First-principles data

In<sub>2</sub>NP (P3m1) / DFT-PBEsol / unit cell volume (Z = 1) 80.21 Å³
LiMn<sub>3</sub>FeF<sub>10</sub> (C2) / DFT-PBE / unit cell volume (Z = 2) 375.0 Å³
RhSn<sub>4</sub> (I4/mmm) / DFT-PBE / unit cell volume 252.5 Å³ / number of atoms in the cell 10
Ba<sub>2</sub>ZrS<sub>4</sub> (I4/mmm) / DFT-r2SCAN / unit cell volume (Z = 2) 392.7 Å³
Ge<sub>4</sub>Se<sub>2</sub>STe (Cmmm) / DFT-PBEsol / unit cell volume 349.7 Å³ / number of formula units Z 2
Ca2MgHgAs4 (I-4m2) / PET-MAD-S 1.6 (machine-learned potential) / unit cell volume 363.4 Å³ / number of atoms in the cell 16
VMoS<sub>3</sub>Se (P1) / HSE06+D3(BJ) / unit cell volume (6 atoms) 98.83 Å³
RhCuSbAs (P3m1) / PET-OMat-S (machine-learned potential) / unit cell volume 72.91 Å³ / number of formula units Z 1 / volume per atom 18.23 Å³
Nb<sub>3</sub>Mo<sub>3</sub>Al<sub>2</sub>C<sub>4</sub> (P3m1) / PET-MAD-S 1.6 (machine-learned potential) / unit cell volume 155.8 Å³ / number of formula units Z 1
BaLaAu<sub>2</sub>Sn<sub>2</sub> (P-3m1) / DFT-PBEsol / unit cell volume (Z = 1) 165.6 Å³
Cs<sub>2</sub>SnCl<sub>2</sub>I<sub>2</sub> (I4/mmm) / DFT-PBEsol / unit cell volume (Z = 2) 576.3 Å³
SrZnSi (P63/mmc) / DFT-r2SCAN / unit cell volume 143.0 Å³ / number of formula units Z 2 / volume per atom 23.83 Å³
Zr2HgAl (P4/mmm) / TM / unit cell volume (Z = 1) 79.13 Å³
Mg<sub>3</sub>PAs (Pmm2) / DFT-r2SCAN / unit cell volume (5 atoms) 113.8 Å³
RhCoNi2 (C2/m) / DFT-PBE / unit cell volume (Z = 2) 95.24 Å³
CsSr<sub>2</sub>Cl<sub>5</sub> (I4/mcm) / r²SCAN+rVV10 / unit cell volume 946.2 Å³ / number of formula units Z 4